{"formula": "Ti2FeBa4O10", "sg": "#64", "xc": "r2SCAN+U", "V/N [A^3/atom]": 15}